Computed values

Formula; Space group; System; Method; Remark; Result
kappa-Zr9Mo4O3; -; -; r²SCAN; -; "modulus of elasticity in shear 72 GPa; Young's modulus 189 GPa"
monoclinic SbP3O9; Cc; -; r²SCAN; -; "refractive index n_b (E ∥ b) 1.619; refractive index with the optical electric field at polar angle 1° from the z-axis and azimuthal angle 0° from the x-axis 1.639; n_a 1.681"
tetragonal GdCu4Al8; I4/mmm; -; r²SCAN; -; "Fermi-level DOS projected onto Gd 5d orbitals (per eV per Gd atom) 0.56; Fermi-level DOS projected onto Gd 4f orbitals (per eV per Gd atom) 0.049; Fermi-level DOS projected onto Cu 3d orbitals (per eV per Cu atom) 0.068; Fermi-level DOS projected onto Al 3p orbitals (per eV per Al atom) 0.18"
fluorite-type CaF2; -; B interstitial migration, charge state +3; RPA+ on r2SCAN's orbitals; "1 of the search's elastic bands or relaxations gave no result, which could hide a lower path; this method missed its lab check"; three-dimensional diffusion barrier 0.88 eV
cubic MgRhPdAl; F-43m; -; r²SCAN; -; "R at λ = 450 nm 45 %; R at λ = 550 nm 49 %; R at λ = 633 nm 57 %; R at λ = 650 nm 57 %"
orthorhombic ZrGe3; Cmcm; -; r²SCAN; -; "crystallographic density D_x 6.49 g/cm^3; ΔE vs. competing phases 161 meV atom⁻¹; energy of cohesion 4.64 eV/atom; density of states at the Fermi energy 0.29 per eV per atom"
rhombohedral ScHf4Zr3N8; R-3m; -; r²SCAN; -; "modulus of elasticity in shear 166 GPa; Young's modulus 411 GPa; Poisson's ratio σ 0.24; crystallographic density D_x 10.1 g/cm^3; bulk modulus 264 GPa; elastic anisotropy index Aᵁ 0.29"
trigonal Sr3MnGe2O9; P-3m1; ion: H, by: interstitial, directions: 1; a search for hops corrected in HSE06 (with a learned potential, which alone relaxed some or all structures); -; HSE06 migration barrier of interstitial H along the lowest-energy path 0.34 eV